Computed values

hexagonal ZnS
functional: PBEsol
remark: doubtful: two programs disagree under PBEsol
lattice thermal conductivity across the c axis at 300 K: 40.10 W/(m K)
observed: ZnS (wurtzite, P63mc): thermal conductivity 27 W/(m K) (in the basal plane)